formula	symmetry	system	functional	offset of the empty surface band minimum below the bulk CBM [eV]	directionally averaged tensile surface stress [N/m]
calcium zirconium nitride (Ca4ZrN4)	P-1, triclinic	(2-21) surface plane, Ca4ZrN4 termination above Ca4ZrN4	DFT (r2SCAN)	0.84	0.1
Pd2OCl2	I41/amd	(112) surface, ending in Cl over half a plane of Pd and PdO	DFT (r2SCAN)	0.61	-0.4